Compound; Symmetry; System; Theory; Result
Mn2CrO4; C2/c; at 600 K; r²SCAN+U; "cubic forces at classical thermal displacements percent of harmonic 23; four phonon percent of heat carrying phonons scattering 7; tunnelling percent of conductivity 7"
monoclinic mercury zinc telluride (HgZn2Te3); Cc, No. 9; -; r²SCAN+rVV10; volume 30 Å³/atom